Calculated properties

Calculations on monoclinic C17H17NO4Zn (space group C2) with r²SCAN+rVV10 yield a second-order elastic constant C46 of 0.9 GPa. With r²SCAN, we obtain for the (001) surface of Ca2InGaN2 (space group P4mm) (ending in Ga over N) a WF of 5.3 eV. With r²SCAN, we obtain for trigonal Sr2Mg12Sn7 (space group P-3) a second-order elastic constant C11 of 92.1 GPa, a second-order elastic constant C12 of 23.2 GPa, a second-order elastic constant C13 of 22.3 GPa, a second-order elastic constant C33 of 80.0 GPa, a second-order elastic constant C44 of 23.6 GPa and a second-order elastic constant C14 of -1.2 GPa. With r²SCAN+U, we obtain for monoclinic CoCrO4·H2O (space group C2/c) a theoretical electronic band gap of 1.9 eV. With r²SCAN+rVV10, we obtain for non-crystalline As0.5Te0.4Se0.1 (remark: a learned potential made the glass) a mass density of 5.24 g/cm3. With r²SCAN, we obtain for SrBiO2F (space group P21/m) a volume per atom of 19 Å3/atom. With r²SCAN, we obtain for triclinic Mg2Ta2O7 (space group P-1) (at 300 K) a third-order anharmonic force in classically sampled thermal configurations as a percent of the harmonic force of 14, a percent of heat-carrying phonon scattering due to four-phonon processes of 8 and a 100 × κ_C/(κ_P + κ_C) of 12. With HSE, we obtain for tetragonal MgZnGe2As4 (space group I-4) a theoretical minimum vertical gap between the valence and conduction bands of 1.13 eV, a ρ of 4.67 g/cm3 and a formation energy with respect to competing phases of 14 meV/atom.